Ca8IrPd2 (C2/m) by r2SCAN → D(E_F) with spin-orbit interaction 0.55 per eV per atom
AgSr2Sb (#38) by r2SCAN+rVV10 → D(E_F) with spin-orbit interaction 0.13 per eV per atom
Pu3PbH (Pm-3m) by r2SCAN → D(E_F) with spin-orbit interaction 1.05 per eV per atom
AcScAu2Ge2 (P-3m1) by r2SCAN → D(E_F) with spin-orbit interaction 0.25 per eV per atom
Ca2PdSb2 (C2/m) by r2SCAN+rVV10 → D(E_F) with spin-orbit interaction 0.50 per eV per atom
SnCuKTe3 (#11) by r2SCAN+rVV10 → D(E_F) with spin-orbit interaction 0.12 per eV per atom
In2AuNa (#63) by r2SCAN → D(E_F) with spin-orbit interaction 0.30 per eV per atom
InPt6Sc (#123) by r2SCAN → D(E_F) with spin-orbit interaction 0.72 per eV per atom